Simulation summary

InY3P [Pnma] by r²SCAN+rVV10 → conventional cell volume (20 atoms) 536.8 Å³, volume per atom 26.84 Å³
Ir3La5Ba [P3m1] by r2SCAN meta-GGA → conventional cell volume 311.7 Å³, number of formula units Z 1, volume per atom 34.63 Å³
Zr3Mo3CN5 [P3m1] by DFT (PBE) → conventional cell volume (Z = 1) 134.5 Å³, volume per atom 11.21 Å³
ReWTe4 [P-6m2] by rev-vdW-DF2 → conventional cell volume (6 atoms) 153.8 Å³, volume per atom 25.63 Å³
BeHfSi [P6_3/mmc] by r²SCAN+rVV10 → conventional cell volume 83.52 Å³, number of atoms in the cell 6, volume per atom 13.92 Å³
Sn4CsAs3 [P4/mmm] by PET-MAD-S 1.6 (machine-learned potential) (remark: doubtful: it relaxed to a cell whose proportions differ from the given one's by over 8%) → conventional cell volume 255.3 Å³, number of formula units Z 1
MgNa2GeTe4 [I-42m] by TM → conventional cell volume 455.2 Å³, number of atoms in the cell 16, volume per atom 28.45 Å³
ordered Sn0.5Ge0.5O [P4/nmm] by rVV10 → conventional cell volume (8 atoms) 134.6 Å³
AlN [F-43m] by BLYP → conventional cell volume (8 atoms) 87.85 Å³
Zn5PbS6 [P3m1] by DFT (PBE) → conventional cell volume 265.6 Å³, number of formula units Z 1
Te2Se2O3 [P21] by r²SCAN+rVV10 → conventional cell volume 1193 Å³, number of atoms in the cell 56, volume per atom 21.30 Å³
Ti2CsCP [P4mm] by PET-OMAD-S (machine-learned potential) → conventional cell volume 118.9 Å³, number of atoms in the cell 5
InB5N3As3 [Cm] by GFN1-xTB (tight binding) → conventional cell volume 282.1 Å³, number of atoms in the cell 24
PbO [Imm2] by TPSS → conventional cell volume (12 atoms) 234.6 Å³
ordered Ba0.5Sr0.5TaO3 [Amm2] by DFT (PBEsol) → conventional cell volume (20 atoms) 265.1 Å³
Pt3PdSe8 [R-3] by DFT (PBEsol) → conventional cell volume (hexagonal axes, Z = 3) 693.6 Å³